Simulation summary

r²SCAN+rVV10 gives Hg2TcBr8 (space group C2/m) an enthalpy of formation of -0.53 eV/atom.

DFT-r2SCAN predicts that NbWCrMn (space group F-43m) has an enthalpy of formation of 0.12 eV/atom.

r²SCAN+rVV10 predicts that La2WO5(O2) (space group P21/c) has an enthalpy of formation of -2.91 eV/atom.

PET-MAD-S 1.6 (machine-learned potential) predicts that MgBeSe2 (space group P3m1) has an enthalpy of formation of -1.10 eV/atom.

DFT-HSE06 predicts that Ca2AlNbO6 (space group C2/m) has an enthalpy of formation of -3.14 eV/atom.

DFT-r2SCAN gives Nb3Ge (space group P1) an enthalpy of formation of -0.31 eV/atom.

r²SCAN+SOC gives Cu2Sn3 (space group P-3m1) an enthalpy of formation of 0.17 eV/atom.

DFT-r2SCAN predicts that Cs2TlAsF6 (space group Fm-3m) has an enthalpy of formation of -2.46 eV/atom.

DFT-r2SCAN predicts that Na2LiAgSe2 (space group Ibam) has an enthalpy of formation of -1.05 eV/atom.

DFT-r2SCAN gives Ba8Pd4TeS3 (space group C2/m) an enthalpy of formation of -1.36 eV/atom.

DFT-r2SCAN predicts that a substitutionally disordered alloy of CrxV1−xB (x = 0.75) (space group Cmcm) has an enthalpy of formation of -0.54 eV/atom.

r²SCAN+rVV10 predicts that Ca2SnS4 (space group P21/m) (nonmagnetic calculation) has an enthalpy of formation of -1.45 eV/atom.